We ran r2SCAN+rVV10 on P21/m ZrTe3(001) on Fd-3m Gd2Ti2O7(110) and found that its shortest nearest-neighbour distance across the interface is 2.09 Å and its interface dipole barrier is 1.47 eV.